We ran r²SCAN+rVV10 on C17H20O2 (space group P-1) and found that its hole effective mass at 20° from [111] is 2.5 m₀, its hole effective mass at 7° from [1−11] is 7.7 m₀ and its hole effective mass at 28° from [10−1] is 46 m₀.
We ran r2SCAN on GaRuO4 (space group P21/c) and found that its b-axis hole mass m$_h$,b is 1.9 m₀, its hole mass 12° off the a-axis is 4.2 m₀ and its hole mass 12° off the ab-plane normal is 5.7 m₀.